Task: estimate the HSE06+D3 result for HgGeTe [P3m1].
Answer: unit-cell volume 77.61 Å³, number of atoms in the cell 3 and volume per atom 25.87 Å³

Q: What does r²SCAN give for Ruddlesden–Popper NaSmTiO4 [P4/nmm, tetragonal]?
A: The unit cell volume (Z = 2) is 177.1 Å³.

Q: What does r²SCAN give for Na3Ba2N [P-3m1]?
A: The conventional cell volume is 223.5 Å³ and the number of atoms in the cell is 6.

Task: estimate the PBEsol result for Al7P2As3Sb2 [R3m, rhombohedral].
Answer: unit cell volume (hexagonal axes) 1000 Å³, number of formula units Z 3 and volume per atom 23.81 Å³